DFT results

crystal  space group  system  method  orbital part of the moment on the most strongly magnetic element [μ_B]  strain energy [meV per atom]  axial stress under uniaxial loading (tensile positive) [GPa]
Mn₃Ge  Pm3̄m, #221  -3% uniaxial strain along [001]  WC  0.027  1.943  -1.765